DFT-r2SCAN run on Ca3Au intermetallic [Pm-3m] finished: magnetic moment per formula unit = 0.00 μB
revTPSS run on CoGa2O4 [Imma] (remark: in its own antiferromagnetic order) finished: magnetic moment per formula unit = 0.00 μB
DFT-r2SCAN run on Ba5(BO3)3Cl [C222_1] finished: magnetic moment per formula unit = 0.00 μB
DFT (LDA) run on Sr2HfNiO6 (strontium hafnium nickel oxide) [P4/mmm] finished: magnetic moment per formula unit = 0.28 μB